At the r²SCAN level, Pd5Pt5In2 in C2/m shows a mean atomic volume of 16 Å³ per atom.